Calculated properties

SevenNet-l3i5 (machine-learned potential) run on orthorhombic LuVAsO (space group Pmma) finished: shear modulus (Hill average) = 32.60 GPa, Young's modulus (Hill average) = 88.65 GPa, Poisson's ratio (Hill average) = 0.360, longitudinal speed of sound in a polycrystal = 4.475 km/s, transverse speed of sound in a polycrystal = 2.095 km/s, elastic Debye temperature = 269.4 K
r2SCAN run on triclinic RbCdBiBr₃Cl₃ (space group P1) finished: shear modulus (Hill average) = 4.87 GPa, Young's modulus (Hill average) = 13.00 GPa, Poisson's ratio (Hill average) = 0.334, longitudinal speed of sound in a polycrystal = 2.249 km/s, transverse speed of sound in a polycrystal = 1.123 km/s
EAM (force field) run on tetragonal MoFe₂Pt₃ (space group P4/mmm) finished: shear modulus (Hill average) = 49.63 GPa, Young's modulus (Hill average) = 137.6 GPa, elastic constant C11 = 322.7 GPa, elastic constant C12 = 131.6 GPa, elastic constant C13 = 185.1 GPa, elastic constant C33 = 204.2 GPa
PET-OMat-S (machine-learned potential) run on trigonal LiVSe₂ (space group P3̄m1), under 4 GPa finished: shear modulus (Hill average) = 21.45 GPa, Young's modulus (Hill average) = 57.80 GPa, elastic constant C11 = 86.28 GPa, elastic constant C12 = 67.71 GPa, elastic constant C13 = 41.33 GPa, elastic constant C33 = 95.40 GPa
MACE-MPA-0 (machine-learned potential) run on orthorhombic NiSe (space group Cmcm) finished: shear modulus (Hill average) = 22.04 GPa, Young's modulus (Hill average) = 62.08 GPa, elastic constant C11 = 137.6 GPa, elastic constant C12 = 105.4 GPa, elastic constant C13 = 87.13 GPa, elastic constant C33 = 182.1 GPa
MACE-MPA-0 (machine-learned potential) run on tetragonal Rh₅Pd₄ (space group I4/mmm) finished: shear modulus (Hill average) = 89.26 GPa, Young's modulus (Hill average) = 233.6 GPa, elastic constant C11 = 335.7 GPa, elastic constant C12 = 103.3 GPa, elastic constant C13 = 167.2 GPa, elastic constant C33 = 280.2 GPa
PET-MAD-S 1.6 (machine-learned potential) run on orthorhombic Ru₆Al₅Ge (space group Cmmm) finished: shear modulus (Hill average) = 112.5 GPa, Young's modulus (Hill average) = 284.9 GPa, Poisson's ratio (Hill average) = 0.266, longitudinal speed of sound in a polycrystal = 6.442 km/s, transverse speed of sound in a polycrystal = 3.638 km/s, elastic Debye temperature = 509.1 K
MACE-MPA-0 (machine-learned potential) run on V3AlN (space group Cmcm) finished: shear modulus (Hill average) = 67.79 GPa, Young's modulus (Hill average) = 183.2 GPa, Poisson's ratio (Hill average) = 0.351, longitudinal speed of sound in a polycrystal = 7.471 km/s, transverse speed of sound in a polycrystal = 3.575 km/s, elastic Debye temperature = 520.9 K